We ran hybrid DFT (HSE06) on thallium(I) selenide (space group P3̄m1, trigonal) and found that its unit cell volume is 104.7 Å³, its number of formula units Z is 1 and its volume per atom is 34.89 Å³. We ran DFT (PBEsol) on CuHf (space group Pm-3m) and found that its unit cell volume is 32.49 Å³, its number of formula units Z is 1 and its volume per atom is 16.25 Å³. We ran r2SCAN+rVV10 on Al(CN)3 (space group Fm-3m) and found that its volume of the conventional unit cell is 1118 Å³ and its number of formula units Z is 8. We ran PET-OMATPES (a learned potential that was trained on r2SCAN), at its own relaxed structure and not DFT's on corundum-type titanium(III) oxide and found that its volume of the unit cell (hexagonal axes, Z = 6) is 311.4 Å³.